First-principles data

Crystal & Space group & Method & Result \\
\hline
Li4Mg2HgTl & P-4m2 & r2SCAN & imaginary part of the dielectric constant due to interband transitions at 3 eV 12; imaginary part of the dielectric constant due to interband transitions at 5 eV 2.7 \\
Ru5 Sc2 Si2 Ti1 & #127 & r2SCAN & imaginary part of the dielectric constant due to interband transitions at 0.5 eV 42; imaginary part of the dielectric constant due to interband transitions at 0.75 eV 21; imaginary part of the dielectric constant due to interband transitions at 1 eV 12; imaginary part of the dielectric constant due to interband transitions at 1.25 eV 13; imaginary part of the dielectric constant due to interband transitions at 1.5 eV 16; imaginary part of the dielectric constant due to interband transitions at 2 eV 21 \\
Bi8 La4 Ni3 & #115 & r2SCAN+rVV10 & imaginary part of the dielectric constant due to interband transitions at 3 eV 12; imaginary part of the dielectric constant due to interband transitions at 5 eV 9.1 \\
Be1 Ir2 Ti1 & #225 & r2SCAN & imaginary part of the dielectric constant due to interband transitions at 3 eV 17; imaginary part of the dielectric constant due to interband transitions at 5 eV 13 \\
Sc2RhSn6 & Cmmm & r2SCAN & imaginary part of the dielectric constant due to interband transitions at 3 eV 18; imaginary part of the dielectric constant due to interband transitions at 5 eV 9.5 \\
Ag3 Sn1 & #187 & r2SCAN & imaginary part of the dielectric constant due to interband transitions at 0.5 eV 55; imaginary part of the dielectric constant due to interband transitions at 0.75 eV 18; imaginary part of the dielectric constant due to interband transitions at 1 eV 16; imaginary part of the dielectric constant due to interband transitions at 1.25 eV 27; imaginary part of the dielectric constant due to interband transitions at 1.5 eV 13; imaginary part of the dielectric constant due to interband transitions at 2 eV 8.0 \\
Al2 Cu3 Zn2 & #166 & r2SCAN & imaginary part of the dielectric constant due to interband transitions at 0.5 eV 61; imaginary part of the dielectric constant due to interband transitions at 0.75 eV 30; imaginary part of the dielectric constant due to interband transitions at 1 eV 15; imaginary part of the dielectric constant due to interband transitions at 1.25 eV 7.7; imaginary part of the dielectric constant due to interband transitions at 1.5 eV 5.3; imaginary part of the dielectric constant due to interband transitions at 2 eV 9.8 \\
Cu1 Pd2 Zr2 & #127 & r2SCAN & imaginary part of the dielectric constant due to interband transitions at 0.5 eV 65; imaginary part of the dielectric constant due to interband transitions at 0.75 eV 53; imaginary part of the dielectric constant due to interband transitions at 1 eV 34; imaginary part of the dielectric constant due to interband transitions at 1.25 eV 25; imaginary part of the dielectric constant due to interband transitions at 1.5 eV 20; imaginary part of the dielectric constant due to interband transitions at 2 eV 17 \\